Calculations on C28H12F4I2N2 (P-1) with r²SCAN+rVV10 yield an occupation n_2p per C atom of 2.7, a mean energy of the filled carbon 2p states measured from the valence band edge of -5.36 eV, an occupation n_1s per H atom of 0.7, a mean energy of the filled hydrogen 1s states measured from the valence band edge of -6.31 eV, an occupation n_2p per N atom of 3.3 and a mean energy of the filled nitrogen 2p states measured from the valence band edge of -4.00 eV.
With r²SCAN+rVV10, we obtain for C7H3Cl2NO4 (P-1) an occupation n_2p per N atom of 1.8, a mean energy of the filled nitrogen 2p states measured from the valence band edge of -7.73 eV, an occupation n_3p per Cl atom of 5.0 and a mean energy of the filled chlorine 3p states measured from the valence band edge of -2.76 eV.
Calculations on Cu2In2Sn (C2/c) with r2SCAN yield an occupation n_5s per Sn atom of 1.6, a centroid of the occupied Sn 5s PDOS (E_F = 0) of -6.70 eV, an occupation n_5p per Sn atom of 2.5 and a centroid of the occupied Sn 5p PDOS (E_F = 0) of -3.16 eV.
Calculations on V3Ni4Si4 (Immm) with r2SCAN yield an occupation n_3d per V atom of 4.0, a centroid of the occupied V 3d PDOS (E_F = 0) of -1.87 eV, an occupation n_3d per Ni atom of 8.9, a centroid of the occupied Ni 3d PDOS (E_F = 0) of -2.69 eV, an occupation n_3p per Si atom of 3.1 and a centroid of the occupied Si 3p PDOS (E_F = 0) of -4.19 eV.
Calculations on NiAuGa4 (P4/mmm) with r2SCAN yield an occupation n_3d per Ni atom of 8.9, a centroid of the occupied Ni 3d PDOS (E_F = 0) of -2.36 eV, an occupation n_5d per Au atom of 9.5, a centroid of the occupied Au 5d PDOS (E_F = 0) of -5.51 eV, an occupation n_4s per Ga atom of 1.1 and a centroid of the occupied Ga 4s PDOS (E_F = 0) of -6.68 eV.
Calculations on Lu2Ti2O7 (lutetium titanate) (P21) with r2SCAN yield an occupation n_2p per O atom of 4.9 and a mean energy of the filled oxygen 2p states measured from the valence band edge of -2.18 eV.
Calculations on Sr3GeN (Pm-3m) with r²SCAN+rVV10 yield an occupation n_4s per Ge atom of 1.8, a centroid of the occupied Ge 4s PDOS (E_F = 0) of -6.98 eV, an occupation n_4p per Ge atom of 3.9, a centroid of the occupied Ge 4p PDOS (E_F = 0) of -0.58 eV, an occupation n_2p per N atom of 4.8 and a centroid of the occupied N 2p PDOS (E_F = 0) of -0.96 eV.
With r²SCAN+rVV10, we obtain for MgSn3Se4 (R-3m) an occupation n_5s per Sn atom of 1.9, a centroid of the occupied Sn 5s PDOS (E_F = 0) of -6.60 eV, an occupation n_5p per Sn atom of 1.7, an occupation n_4p per Se atom of 4.7 and a centroid of the occupied Se 4p PDOS (E_F = 0) of -3.81 eV.
With r2SCAN, we obtain for BiZnVO5 (P21/c) an occupation n_6s per Bi atom of 1.7, a mean energy of the filled bismuth 6s states measured from the valence band edge of -7.84 eV, an occupation n_6p per Bi atom of 1.3, a mean energy of the filled bismuth 6p states measured from the valence band edge of -3.27 eV, an occupation n_3d per Zn atom of 9.9 and a mean energy of the filled zinc 3d states measured from the valence band edge of -4.10 eV.
Calculations on Mn3Ni12Si (P4/mmm) with r2SCAN yield an occupation n_3d per Mn atom of 5.7, a centroid of the occupied Mn 3d PDOS (E_F = 0) of -2.60 eV, an occupation n_3d per Ni atom of 8.8, a centroid of the occupied Ni 3d PDOS (E_F = 0) of -2.20 eV, an occupation n_3p per Si atom of 3.1 and a centroid of the occupied Si 3p PDOS (E_F = 0) of -5.11 eV.
With r2SCAN, we obtain for BaGa2O3S (Imm2) an occupation n_2p per O atom of 5.1, a mean energy of the filled oxygen 2p states measured from the valence band edge of -2.06 eV, an occupation n_3p per S atom of 4.9 and a mean energy of the filled sulfur 3p states measured from the valence band edge of -1.22 eV.
Calculations on Ni2PdPt (Pmmm) with r2SCAN yield an occupation n_3d per Ni atom of 8.7, a centroid of the occupied Ni 3d PDOS (E_F = 0) of -2.00 eV, an occupation n_4d per Pd atom of 9.3, a centroid of the occupied Pd 4d PDOS (E_F = 0) of -3.26 eV, an occupation n_5d per Pt atom of 9.0 and a centroid of the occupied Pt 5d PDOS (E_F = 0) of -3.74 eV.
With r2SCAN, we obtain for Y2MgCo5B2 (P4/mbm) an occupation n_4d per Y atom of 2.4, a centroid of the occupied Y 4d PDOS (E_F = 0) of -2.39 eV, an occupation n_3d per Co atom of 7.9, a centroid of the occupied Co 3d PDOS (E_F = 0) of -1.66 eV, an occupation n_2p per B atom of 2.7 and a centroid of the occupied B 2p PDOS (E_F = 0) of -3.58 eV.
Calculations on Ba3Sc2O7 (I4/mmm) with r2SCAN yield an occupation n_5p per Ba atom of 5.9, a centroid of the occupied Ba 5p PDOS (E_F = 0) of -10.46 eV, an occupation n_3d per Sc atom of 1.3, a centroid of the occupied Sc 3d PDOS (E_F = 0) of -2.06 eV, an occupation n_2p per O atom of 5.1 and a centroid of the occupied O 2p PDOS (E_F = 0) of -1.42 eV.
Calculations on La5Mg4In (P4/mmm) with r2SCAN yield an occupation n_5p per In atom of 2.0 and a centroid of the occupied In 5p PDOS (E_F = 0) of -1.42 eV.
Calculations on C10H8N4O2 (P21/c) with r²SCAN+rVV10 yield an occupation n_2p per N atom of 3.6 and a mean energy of the filled nitrogen 2p states measured from the valence band edge of -3.17 eV.